Simulation summary

amorphous SiO2–MgO–B2O3 (66.3 mol% SiO2, 30.1 mol% MgO, 3.6 mol% B2O3) by r2SCAN with HSE06's shift (remark: a learned potential made the glass) -> theoretical Tauc optical gap 6.393 eV, n(633 nm) 1.547
Ba6 Bi1 P3 [No. 11] by r2SCAN and r2SCAN+rVV10 -> high-frequency dielectric constant 7.72, ionic contribution to the dielectric constant 8.65, index of refraction 2.78, birefringence 0.119, below-gap reflectance 0.222, electronic polarizability volume 66.3 Å³ per formula unit